Computed values

When Ca5 Ge2 P6 (Pbam) is calculated with DFT (r2SCAN), the elastic constant (C11) is 117 GPa, the elastic constant (C12) is 22.9 GPa, the elastic constant (C13) is 18.2 GPa, the elastic constant (C22) is 116 GPa, the elastic constant (C23) is 31.4 GPa and the elastic constant (C33) is 125 GPa.

We ran DFT (r2SCAN) on Ni3Pt8Be (P-3m1) and found that its largest atomic moment is 1.13 μB, its magnetisation is 0.00 T, its size of the spin polarisation at Fermi level is 0.00 % and its lead of parallel spins over the best other order is -34 meV per magnetic atom.

We ran r2SCAN+rVV10 on C16H16CdN6O8 (P-1) and found that its electrons per atom (filled shells, N 2p) is 2.9, its band centre from the valence band top (filled shells, N 2p) is -5.40 eV, its electrons per atom (filled shells, H 1s) is 0.7 and its band centre from the valence band top (filled shells, H 1s) is -5.55 eV.

We ran DFT (r2SCAN) on Ca2 Mo1 O6 Zn1 (R3) and found that its hole mass (in the ab plane) is 2.4 m_e and its hole mass (along c) is 2.2 m_e.